Crystal & Symmetry & Case & Theory & Result \\
\hline
cobalt copper sulfide Co$_{3}$CuS$_{8}$ & R$\bar{3}$ & Sn substituting for Co, sublattice concentration 1/6 & PBEsol+DMFT & maximum PM-phase persistent d-shell moment 0.948 μB; largest instantaneous d-electron local moment 1.569 μB \\
rock-salt strontium telluride & Fm$\bar{3}$m & - & r2SCAN + spin-orbit coupling & intrinsic σ/τ at 900 K 8.4e-05 ×10¹⁸ per Ω m s \\